DFT results

Formula; Space group; Theory; Result
LaY2Pd2; No. 127; r²SCAN; "unit cell volume (10 atoms) 249.8 Å³; volume per atom 24.98 Å³"
NbS2Br2; No. 2; SevenNet-l3i5+D3(BJ) (machine-learned potential); unit cell volume (Z = 2) 239.0 Å³